First-principles data

| Compound | Space group | Method | Remark | Result |
|---|---|---|---|---|
| FeF2 (iron(II) fluoride) | P4_2/mnm | LAK | other calculations of this phase find no net moment | net magnetic moment 4.00 μB/formula unit |
| Bi2Co2O5 | Ima2 | r2SCAN+U+rVV10 | - | net magnetic moment 0.00 μB per formula unit |
| KBa2Fe6As6 | C2/m | GGA-PBE | - | total magnetic moment 0.00 μB/formula unit |
| Nb4MnGaSi2 | I4/mcm | r2SCAN meta-GGA | - | magnetic moment 0.00 μB/formula unit |
| CuSnO2 | C2/m | HSE06+D3(BJ) | - | net magnetic moment 0.00 μB per formula unit |
| V2Co2PtNi3 | I4mm | GGA-PBEsol | another spin order may be lower | total spin moment per formula unit 4.84 μB |
| Ag18MnN6Se5O18 | P1 | r2SCAN meta-GGA | the magnetic order is undecided | magnetic moment 1.00 μB/formula unit |
| CoIBr | I4_122 | r2SCAN+U+rVV10 | - | net magnetic moment 0.00 μB per formula unit |
| Tb2SeS2 | Pnma | HSEsol | 4f moments left out | total spin moment 0.00 μB per formula unit |
| KCuSe | Cmcm | r2SCAN+rVV10 | - | net magnetic moment 0.00 μB per formula unit |
| Zn32O16TeS15 | I-4 | r2SCANh | - | total magnetic moment 0.00 μB per formula unit |
| Fe2CoPt2 | I4mm | GGA-PBE | another spin order may be lower | magnetic moment per formula unit 7.9 μB |